{"formula": "Sc8C3OS3", "sg": "R-3m, #166", "xc": "r²SCAN", "absorption cross section per particle volume (C_abs/V) for a small sphere immersed in water, 400 to 700 nm [μm²/μm³]": 14, "absorption cross section per particle volume (C_abs/V) for a small sphere immersed in water, 700 to 1350 nm [μm²/μm³]": 12}
{"formula": "SnAu3Ba2Ge4", "sg": "P-4m2, #115", "xc": "r²SCAN", "absorption cross section per particle volume (C_abs/V) for a small sphere immersed in water, 400 to 700 nm [μm²/μm³]": 16, "absorption cross section per particle volume (C_abs/V) for a small sphere immersed in water, 700 to 1350 nm [μm²/μm³]": 5.9}
{"formula": "PbK8Te6", "sg": "I-42m, #121", "xc": "r2SCAN+rVV10", "absorption cross section per particle volume (C_abs/V) for a small sphere immersed in water, 400 to 700 nm [μm²/μm³]": 6.2, "absorption cross section per particle volume (C_abs/V) for a small sphere immersed in water, 700 to 1350 nm [μm²/μm³]": 13}
{"formula": "IrMg23La6", "sg": "Fm-3m, #225", "xc": "r²SCAN", "absorption cross section per particle volume (C_abs/V) for a small sphere immersed in water, 400 to 700 nm [μm²/μm³]": 18, "absorption cross section per particle volume (C_abs/V) for a small sphere immersed in water, 700 to 1350 nm [μm²/μm³]": 3.6}
{"formula": "Cr4AuGaC2", "sg": "P-6m2", "xc": "r²SCAN", "absorption cross section per particle volume (C_abs/V) for a small sphere immersed in water, 400 to 700 nm [μm²/μm³]": 16, "absorption cross section per particle volume (C_abs/V) for a small sphere immersed in water, 700 to 1350 nm [μm²/μm³]": 3.9}
{"formula": "Au2Ag", "sg": "I41/amd, #141", "xc": "r²SCAN", "absorption cross section per particle volume (C_abs/V) for a small sphere immersed in water, 400 to 700 nm [μm²/μm³]": 35, "absorption cross section per particle volume (C_abs/V) for a small sphere immersed in water, 700 to 1350 nm [μm²/μm³]": 0.78}
{"formula": "CdCu2Nd2", "sg": "Cmmm, #65", "xc": "r²SCAN", "absorption cross section per particle volume (C_abs/V) for a small sphere immersed in water, 400 to 700 nm [μm²/μm³]": 24, "absorption cross section per particle volume (C_abs/V) for a small sphere immersed in water, 700 to 1350 nm [μm²/μm³]": 5.3}
{"formula": "Ga8Pd3Ca3", "sg": "C2/m, #12", "xc": "r²SCAN", "absorption cross section per particle volume (C_abs/V) for a small sphere immersed in water, 400 to 700 nm [μm²/μm³]": 16, "absorption cross section per particle volume (C_abs/V) for a small sphere immersed in water, 700 to 1350 nm [μm²/μm³]": 4.1}
{"formula": "Y2LaTe4", "sg": "Cmcm, #63", "xc": "r2SCAN+rVV10", "absorption cross section per particle volume (C_abs/V) for a small sphere immersed in water, 400 to 700 nm [μm²/μm³]": 3.5, "absorption cross section per particle volume (C_abs/V) for a small sphere immersed in water, 700 to 1350 nm [μm²/μm³]": 7.7}
{"formula": "Al4Fe8Y", "sg": "I4/mmm, #139", "xc": "r²SCAN", "absorption cross section per particle volume (C_abs/V) for a small sphere immersed in water, 400 to 700 nm [μm²/μm³]": 18, "absorption cross section per particle volume (C_abs/V) for a small sphere immersed in water, 700 to 1350 nm [μm²/μm³]": 3.8}
{"formula": "VW5Mo4", "sg": "P4/mmm", "xc": "r²SCAN", "absorption cross section per particle volume (C_abs/V) for a small sphere immersed in water, 400 to 700 nm [μm²/μm³]": 10, "absorption cross section per particle volume (C_abs/V) for a small sphere immersed in water, 700 to 1350 nm [μm²/μm³]": 4.2}
{"formula": "Ga7AuSr2", "sg": "P4mm, #99", "xc": "r²SCAN", "absorption cross section per particle volume (C_abs/V) for a small sphere immersed in water, 400 to 700 nm [μm²/μm³]": 13, "absorption cross section per particle volume (C_abs/V) for a small sphere immersed in water, 700 to 1350 nm [μm²/μm³]": 5.5}
{"formula": "InNi4Ca", "sg": "F-43m, #216", "xc": "r²SCAN", "absorption cross section per particle volume (C_abs/V) for a small sphere immersed in water, 400 to 700 nm [μm²/μm³]": 26, "absorption cross section per particle volume (C_abs/V) for a small sphere immersed in water, 700 to 1350 nm [μm²/μm³]": 3.6}
{"formula": "Pd3InBi2", "sg": "Cmcm", "xc": "r²SCAN", "absorption cross section per particle volume (C_abs/V) for a small sphere immersed in water, 400 to 700 nm [μm²/μm³]": 19, "absorption cross section per particle volume (C_abs/V) for a small sphere immersed in water, 700 to 1350 nm [μm²/μm³]": 3.5}
{"formula": "AlYGe", "sg": "Cmcm, #63", "xc": "r²SCAN", "absorption cross section per particle volume (C_abs/V) for a small sphere immersed in water, 400 to 700 nm [μm²/μm³]": 11, "absorption cross section per particle volume (C_abs/V) for a small sphere immersed in water, 700 to 1350 nm [μm²/μm³]": 4.5}
{"formula": "TaAg2Br8", "sg": "P2/m, #10", "xc": "r2SCAN+rVV10", "absorption cross section per particle volume (C_abs/V) for a small sphere immersed in water, 400 to 700 nm [μm²/μm³]": 13, "absorption cross section per particle volume (C_abs/V) for a small sphere immersed in water, 700 to 1350 nm [μm²/μm³]": 5.7}